Calculations on a neutral iridium vacancy defect (Vac_Ir) in Ir3Y5 [P63/mcm] (at the Ir-rich extreme) with r²SCAN yield a formation energy without structural relaxation of 2.63 eV and a total magnetic moment change ΔM of 0.2 Bohr magnetons.
With r²SCAN, we obtain for a neutral oxygen vacancy defect (Vac_O) in PdP2O6 [Pmna] (Wyckoff 8i, x = 0.11, y = 0.26, z = 0.83, oxygen-rich growth) a formation energy without structural relaxation of 4.47 eV and a total magnetic moment change ΔM of 0.0 Bohr magnetons.
With r²SCAN, we obtain for a neutral molybdenum vacancy defect (Vac_Mo) in D019 Ir3Mo (at the Mo-rich extreme) a formation energy without structural relaxation of 2.57 eV and a total magnetic moment change ΔM of 0.0 Bohr magnetons.
Calculations on a neutral oxygen vacancy defect (Vac_O) in Zn2Ba2As2O [P63/mmc] (at the O-rich extreme) with r²SCAN yield a formation energy without structural relaxation of 4.63 eV and a total magnetic moment change ΔM of 0.0 Bohr magnetons.